DFT results

Task: estimate the HSE06 result for Ti2WCo3AlGe2 [Pm].
Answer: D(E) averaged from about 0.2 eV below to about 0.2 eV above EF 0.276 states/eV per atom, near-EF spin polarization 8.68 % and maximum spin magnetic moment on a single atom 1.695 μ_B